Simulation summary

barium strontium manganese oxide (BaSrMn₂O₆) in P6̄m2 (1/1 superlattice) was studied in DFT (PBE), where its cell volume per atom equals 13.5 A^3/atom.